DFT results

compound & symmetry & method & field gradient Vzz (Ba) [×10²¹ V/m²] & field gradient's asymmetry (Ba) & quadrupole coupling size (Ba) [MHz] & highest NQR line (Ba) [MHz] & field gradient Vzz (Cr) [×10²¹ V/m²] & field gradient's asymmetry (Cr) \\
\hline
Ba2CrPaS6 & P21/c & DFT (r2SCAN) & -3.57 & 0.84 & 20.4 & 11.3 & 0.068 & 0.96 \\